1. hexagonal In2TlLiC2 in #187: PET-MAD-S 1.6 (machine-learned potential) volume of the conventional unit cell (Z = 1) 110.6 Å³
2. tetragonal HgZnS2 in #122: optB88-vdW volume of the conventional unit cell 375.8 Å³, number of formula units Z 4
3. In2AlN2Sb in Imm2: PBE+D3 volume of the conventional unit cell 229.7 Å³, number of formula units Z 2, volume per atom 19.14 Å³
4. monoclinic MoTa2HfC3 in #8: r2SCAN volume of the conventional unit cell (Z = 2) 173.0 Å³
5. Li4Cu3Ni3Te2O16 in R32: r2SCAN volume of the conventional unit cell (hexagonal axes, 168 atoms) 1742 Å³
6. MgPdTeO6 in Pnc2: r2SCAN volume of the conventional unit cell (Z = 4) 383.8 Å³
7. CuFeCr4Se8 in F-43m: r2SCAN volume of the conventional unit cell (56 atoms) 1141 Å³
8. tetragonal Ni2Co2LaB4 in #81: r2SCAN volume of the conventional unit cell 194.2 Å³, number of atoms in the cell 18, volume per atom 10.79 Å³
9. tetragonal AlBP2 in #115: PBEsol volume of the conventional unit cell 62.83 Å³, number of formula units Z 1, volume per atom 15.71 Å³
10. CsRb3Te2Cl8Br4 in P-4m2: HSE06 volume of the conventional unit cell 618.6 Å³, number of formula units Z 1
11. tetragonal Ga2CuAsS2 in #119: PBEsol+D3(BJ) volume of the conventional unit cell 233.9 Å³, number of formula units Z 2
12. Hf2B3 in Cmcm: r2SCAN volume of the conventional unit cell (20 atoms) 221.6 Å³
13. rhombohedral ZrSc4N2 in #160: r2SCAN volume of the conventional unit cell (hexagonal axes) 1058 Å³, number of formula units Z 9
14. monoclinic WCa3O6 in #14: r²SCAN+U volume of the conventional unit cell (20 atoms) 257.0 Å³
15. α-PbO: LDA volume of the conventional unit cell 75.32 Å³, number of formula units Z 2
16. rhombohedral PbMgSSe in #160: revPBE volume of the conventional unit cell (hexagonal axes) 292.7 Å³, number of formula units Z 3, volume per atom 24.39 Å³